DFT-PBEsol gives MgScPtAu (No. 216) a conventional cell volume (Z = 4) of 274.7 Å³ and a volume per atom of 17.17 Å³.